r2SCAN meta-GGA predicts that Si6C5Ge (Pmm2) has a unit-cell parameter b of 9.884 angstrom, a unit-cell edge length c of 4.538 angstrom, a calculated density of 3.595 g cm⁻³, an average nearest-neighbor distance ⟨d_NN⟩ of 1.930 angstrom and a mean separation ⟨d⟩ between germanium and its 4 closest neighbors of 2.313 angstrom.